DFT results

With r2SCAN+U, we obtain for MnTaWO₆ (P4₂nm, No. 102) (600 K) a median phonon mean free path for heat conduction of 15 nm, a median group velocity vg of the heat carriers of 2.9 km/s and a median τph (heat carriers) of 3.9 ps.
Calculations on LaMo₃(BO₃)₄ (R32, No. 155) (300 K) with r2SCAN+U yield a median phonon mean free path for heat conduction of 8.1 nm, a median group velocity vg of the heat carriers of 2.5 km/s and a median τph (heat carriers) of 3.3 ps.
Calculations on AlMoO₃ (P2₁/m, No. 11) (600 K) with r2SCAN+U yield a median phonon mean free path for heat conduction of 43 nm, a median group velocity vg of the heat carriers of 3.6 km/s and a median τph (heat carriers) of 11 ps.
With r2SCAN, we obtain for SnGeO₄ (Cmmm, No. 65) (300 K) a median phonon mean free path for heat conduction of 69 nm, a median group velocity vg of the heat carriers of 4.3 km/s and a median τph (heat carriers) of 14 ps.
With r2SCAN, we obtain for Sr₃Al₃N₅ (P1̄, No. 2) (300 K) a median phonon mean free path for heat conduction of 95 nm, a median group velocity vg of the heat carriers of 3.5 km/s and a median τph (heat carriers) of 24 ps.
With r2SCAN, we obtain for Cs2TiGe3O9 (P63/m) (at 600 K) a median phonon mean free path for heat conduction of 9.0 nm, a median group velocity vg of the heat carriers of 2.3 km/s and a median τph (heat carriers) of 3.1 ps.
With r2SCAN+rVV10, we obtain for V2O5 (C2/m) (at 600 K) a median phonon mean free path for heat conduction of 6.2 nm, a median group velocity vg of the heat carriers of 3.4 km/s and a median τph (heat carriers) of 1.9 ps.
With r2SCAN+U, we obtain for ScIn₂CrO₆ (R3, No. 146) (600 K) a median phonon mean free path for heat conduction of 41 nm, a median group velocity vg of the heat carriers of 3.5 km/s and a median τph (heat carriers) of 9.4 ps.
Calculations on KTbGeS4 (P21) (at 300 K) with r2SCAN+rVV10 yield a median phonon mean free path for heat conduction of 19 nm, a median group velocity vg of the heat carriers of 2.1 km/s and a median τph (heat carriers) of 8.1 ps.
With r2SCAN+U, we obtain for CrSbO4 (Cmmm) (at 300 K) a median phonon mean free path for heat conduction of 93 nm, a median group velocity vg of the heat carriers of 4.2 km/s and a median τph (heat carriers) of 22 ps.
With r2SCAN+rVV10, we obtain for RbFeS₂ (C2/c, No. 15) (600 K) a median phonon mean free path for heat conduction of 3.2 nm, a median group velocity vg of the heat carriers of 2.2 km/s and a median τph (heat carriers) of 1.5 ps.
With r2SCAN+rVV10, we obtain for LiBaP (P6₃/mmc, No. 194) (300 K) a median phonon mean free path for heat conduction of 54 nm, a median group velocity vg of the heat carriers of 2.5 km/s and a median τph (heat carriers) of 19 ps.
Calculations on HgCd4Se5 (R3m) (at 300 K) with r2SCAN+rVV10 yield a median phonon mean free path for heat conduction of 15 nm, a median group velocity vg of the heat carriers of 1.5 km/s and a median τph (heat carriers) of 9.1 ps.
Calculations on CaLa₂Te₄ (P2/m, No. 10) (600 K) with r2SCAN+rVV10 yield a median phonon mean free path for heat conduction of 13 nm, a median group velocity vg of the heat carriers of 1.4 km/s and a median τph (heat carriers) of 8.9 ps.
Calculations on MnIn₂Se₃S (P1, No. 1) (600 K) with r2SCAN+rVV10 yield a median phonon mean free path for heat conduction of 35 nm, a median group velocity vg of the heat carriers of 1.9 km/s and a median τph (heat carriers) of 16 ps.
With r2SCAN, we obtain for ScAs₃O₉ (Cc, No. 9) (600 K) a median phonon mean free path for heat conduction of 15 nm, a median group velocity vg of the heat carriers of 2.3 km/s and a median τph (heat carriers) of 5.3 ps.
With r2SCAN, we obtain for MgZnSi₂P₄ (I4̄, No. 82) (300 K) a median phonon mean free path for heat conduction of 330 nm, a median group velocity vg of the heat carriers of 3.7 km/s and a median τph (heat carriers) of 70 ps.
With r2SCAN+U, we obtain for MgMn₂V₂O₈ (Amm2, No. 38) (600 K) a median phonon mean free path for heat conduction of 5.2 nm, a median group velocity vg of the heat carriers of 2.9 km/s and a median τph (heat carriers) of 1.8 ps.
Calculations on CuPt-ordered InGaAs₂ (R3m, No. 160) (300 K) with r2SCAN+rVV10 yield a median phonon mean free path for heat conduction of 160 nm, a median group velocity vg of the heat carriers of 2.3 km/s and a median τph (heat carriers) of 76 ps.
Calculations on Co₂GeO₄ (R3̄m, No. 166) (600 K) with r2SCAN+U yield a median phonon mean free path for heat conduction of 41 nm, a median group velocity vg of the heat carriers of 3.6 km/s and a median τph (heat carriers) of 9.3 ps.
With r2SCAN+U, we obtain for MnSnGeO₆ (P4₂nm, No. 102) (600 K) a median phonon mean free path for heat conduction of 31 nm, a median group velocity vg of the heat carriers of 4.1 km/s and a median τph (heat carriers) of 6.9 ps.
With r2SCAN, we obtain for SrCa₃O₄ (Pm3̄m, No. 221) (300 K) a median phonon mean free path for heat conduction of 72 nm, a median group velocity vg of the heat carriers of 4.0 km/s and a median τph (heat carriers) of 13 ps.
With r2SCAN, we obtain for CdGa₄As₄Se (R3m, No. 160) (300 K) a median phonon mean free path for heat conduction of 58 nm, a median group velocity vg of the heat carriers of 2.1 km/s and a median τph (heat carriers) of 28 ps.
Calculations on ZnInGaTe₄ (I4̄, No. 82) (300 K) with r2SCAN+rVV10 yield a median phonon mean free path for heat conduction of 73 nm, a median group velocity vg of the heat carriers of 1.6 km/s and a median τph (heat carriers) of 42 ps.
With r2SCAN+rVV10, we obtain for RbLaS₂ (R3̄m, No. 166) (600 K) a median phonon mean free path for heat conduction of 11 nm, a median group velocity vg of the heat carriers of 2.1 km/s and a median τph (heat carriers) of 5.2 ps.
With r2SCAN+U, we obtain for inverse spinel NiFe₂O₄ (Imma, No. 74) (600 K) a median phonon mean free path for heat conduction of 67 nm, a median group velocity vg of the heat carriers of 3.9 km/s and a median τph (heat carriers) of 14 ps.
Calculations on Y₂SiO₄(CO₃) (P1̄, No. 2) (600 K) with r2SCAN yield a median phonon mean free path for heat conduction of 10 nm, a median group velocity vg of the heat carriers of 3.4 km/s and a median τph (heat carriers) of 2.9 ps.
With r2SCAN, we obtain for warwickite MgGaO(BO₃) (600 K) a median phonon mean free path for heat conduction of 14 nm, a median group velocity vg of the heat carriers of 3.8 km/s and a median τph (heat carriers) of 2.9 ps.
Calculations on Sr2NBr (R-3m) (at 300 K) with r2SCAN yield a median phonon mean free path for heat conduction of 14 nm, a median group velocity vg of the heat carriers of 2.2 km/s and a median τph (heat carriers) of 6.2 ps.
With r2SCAN, we obtain for Sr6CaSn(BO3)6 (R-3) (at 600 K) a median phonon mean free path for heat conduction of 6.7 nm, a median group velocity vg of the heat carriers of 2.8 km/s and a median τph (heat carriers) of 1.9 ps.
With r2SCAN, we obtain for BaPdTeO6 (P312) (at 300 K) a median phonon mean free path for heat conduction of 24 nm, a median group velocity vg of the heat carriers of 2.5 km/s and a median τph (heat carriers) of 12 ps.
With r2SCAN, we obtain for LiPr₂OsO₆ (P2₁/c, No. 14) (300 K) a median phonon mean free path for heat conduction of 36 nm, a median group velocity vg of the heat carriers of 2.7 km/s and a median τph (heat carriers) of 11 ps.